formula; space group; functional; result
rhombohedral Mg2CdZnO4; R3m; PBE; "unit cell volume (hexagonal axes) 257.7 Å³; number of atoms in the cell 24"
orthorhombic ScPt3B; Pma2; r2SCAN; unit cell volume (Z = 2) 148.5 Å³